First-principles data

Task: estimate the BEEF-vdW result for KSbS2 in P-3m1.
Answer: compression modulus 38 GPa

Q: What does r²SCAN+U shifted to the HSE06 gap give for monoclinic Fe2K4O5 in P2_1/c, no. 14?
A: The refractive index (589 nm, nearly ⊥ ab plane) is 1.79, the refractive index for 589 nm light polarised at an angle of 3° to the a-axis is 1.83 and the refractive index along the b axis at 589 nm is 1.84.

Task: estimate the r2SCAN result for monoclinic Ni5CuAg2Ru4 in Cm, no. 8 (Cm site ordering, fraction of unlike pairs = 44%).
Answer: volume 13.2 Å^3/atom

Q: What does r2SCAN give for tetragonal MnCr7Si16 in P4/mmm, no. 123?
A: The largest atom-resolved magnetic moment is 0.95 μB, the saturation magnetization is 0.00 T, the spin polarization ratio at the Fermi energy (absolute value) is 0.00 % and the energy change from FM to the most stable non-FM ordering is -28 meV per magnetic atom.

Task: estimate the r²SCAN+U result for orthorhombic VLi2Cl4 in Cmmm, no. 65.
Answer: ΔHf -1.87 eV/atom

Task: estimate the r2SCAN result for tetragonal Al12Zn3Mg in P4/mmm, no. 123.
Answer: maximum ρλ over the transport axes 7.82 ×10⁻¹⁶ Ω m²

Task: estimate the HSEsol result for orthorhombic AuNi2La2 in Cmmm, no. 65.
Answer: theoretical bandgap energy 0.00 eV

Task: estimate the r²SCAN+rVV10 result for tetragonal Mg2K2RbCl7 in I4/mmm, no. 139.
Answer: distance to the convex hull 7 meV/atom, cohesive energy 3.58 eV/atom and density ρ 2.47 g/cm³

Q: What does r2SCAN give for the hexagonal Al3Cu2Sr (10-10) surface in P6/mmm, no. 191 (remark: on the SrAl side of (10−10), next to Al and Sr)?
A: The r²SCAN barrier height Eb for dissociative chemisorption of gaseous N2 is 0.76 eV.

Task: estimate the r²SCAN+U result for CaFeTeO6 in P-31c (remark: Force constants that were fitted to randomly displaced supercells do give a clearly imaginary mode, which these waves may have missed).
Answer: per-axis rms displacement of Ca atoms from equilibrium at 0 K 0.049 angstrom, per-axis rms displacement of Fe atoms from equilibrium at 0 K 0.038 angstrom, per-axis rms displacement of Te atoms from equilibrium at 0 K 0.031 angstrom and per-axis rms displacement of O atoms from equilibrium at 0 K 0.056 angstrom

Task: estimate the r2SCAN result for tetragonal Ga4ZnCa5 in P4/mmm, no. 123.
Answer: Ca 3d partial density of states at the Fermi level per eV per Ca atom 0.36, Zn 3d partial density of states at the Fermi level per eV per Zn atom 0.005, Ga 4s partial density of states at the Fermi level per eV per Ga atom 0.038 and Ga 4p partial density of states at the Fermi level per eV per Ga atom 0.53

Task: estimate the r2SCAN result for tetragonal Ni2FeMo in I4/mmm, no. 139.
Answer: ε1 at 633 nm 7.9 and Im(ε) at 633 nm 33

Task: estimate the r2SCAN result for monoclinic TiCrCuS4 in P2/m, no. 10.
Answer: net magnetization 0.00 μB/atom

Q: What does r²SCAN+U give for monoclinic In2MnF8 in C2/m, no. 12?
A: The shear modulus is 31.9 GPa, the Young modulus is 84.8 GPa, the Poisson ratio (ν) is 0.33, the density ρ is 4.90 g/cm³, the B is 72.6 GPa and the AU is 2.8.

Task: estimate the r2SCAN result for Ba2InGa in P4/mmm.
Answer: ⟨V_Bader⟩(Ba) 30.9 Å3, ⟨V_Bader⟩(In) 45.6 Å3 and ⟨V_Bader⟩(Ga) 40.5 Å3

Task: estimate the r2SCAN result for FeIrPt6 in I4/mmm.
Answer: ΔHf -0.15 eV/atom

Task: estimate the r2SCAN result for Ti6NbZn in P4/mmm (remark: metallic, and in good metals electrons carry most of the heat).
Answer: B/G ratio 3.05, compressional wave velocity 5.20 km s⁻¹, shear sound velocity 2.48 km s⁻¹, vm 2.79 km s⁻¹, Debye characteristic temperature 323 K and minimum lattice thermal conductivity κ_min 0.86 W/m-K

Task: estimate the r2SCAN result for the tetragonal Ag2YSi2 (101) surface in I4/mmm, no. 139 (half a plane of Y termination above Ag).
Answer: surface energy σ 1.36 J m-2

Q: What does HSE06 give for monoclinic HfScCa2O6 in P2_1/c, no. 14?
A: The theoretical spin-resolved band gap (one channel) is 6.70 eV.

Q: What does r2SCAN give for orthorhombic Al3Ag2NiZr2Hf in Amm2, no. 38?
A: The dip position in the reflection spectrum is 440 nm and the reflectivity at the dip is 46 %.

Task: estimate the r2SCAN result for Sr2Au6Ge3 in P-62m.
Answer: compression modulus 74 GPa

Task: estimate the r²SCAN+rVV10 result for orthorhombic ZrGeSeS3 in Cmc2_1, no. 36.
Answer: ⟨V_Bader⟩(Zr) 12.5 Å3, ⟨V_Bader⟩(Ge) 16.8 Å3, ⟨V_Bader⟩(Se) 29.6 Å3 and ⟨V_Bader⟩(S) 25.2 Å3

Q: What does PET-OMat-S (machine-learned potential) give for Cd at the In position (site 2 of 7) in rhombohedral In7P6As in R3m, no. 160 (substitution level 1/21)?
A: The ΔE_sub is 0.74 eV.

Q: What does r²SCAN shifted to the HSE06 gap+SOC give for monoclinic Pb2CaTeO6 in P2_1/c, no. 14?
A: The refractive index extrapolated to infinite wavelength is 2.19, the high-frequency dielectric constant ε∞ is 4.80, the real part of the complex refractive index at 589 nm is 2.27, the Δn(λ → ∞) is 0.050, the birefringence Δn at 589 nm is 0.060 and the Abbe number is 20.